Calculated properties

Within MACE-MPA-0 (machine-learned potential), Mn5Si3 (P63/mcm) is found to have a volume of the unit cell of 188.2 Å³, a number of formula units Z of 2 and a volume per atom of 11.76 Å³. LaInSe₂ (Amm2) was studied in PET-OMAD-S (machine-learned potential), where its volume of the unit cell equals 206.5 Å³ and its number of atoms in the cell equals 8. Within DFT (r2SCAN), BaSb2O(BO3)2 (Pnma) is found to have a volume of the unit cell (48 atoms) of 749.3 Å³ and a volume per atom of 15.61 Å³. AgHgInS₃ (C222₁) was studied in r2SCAN+rVV10, where its volume of the unit cell (Z = 4) equals 581.8 Å³. K₃RbCl₈F₄ (I4/mmm) was studied in hybrid DFT (HSE06), where its volume of the unit cell equals 830.4 Å³ and its number of atoms in the cell equals 32. InBr₃ (C2/m) was studied in DFT-PBE, where its volume of the unit cell (16 atoms) equals 606.1 Å³. RaRu(SO₄)₂ (P-3) was studied in hybrid DFT (HSE06), where its volume of the unit cell equals 168.5 Å³ and its number of atoms in the cell equals 12. TaTe₂ (R-3m) was studied in r2SCAN+rVV10, where its volume of the unit cell (hexagonal axes, 9 atoms) equals 250.3 Å³ and its volume per atom equals 27.81 Å³.